According to G0W0+BSE, Ba2BiSbO6 [R-3] (+1% biaxial strain in the (0001) plane) has a reflectance at 589 nm of 15.78 % and a refractive index at 589 nm of 2.318.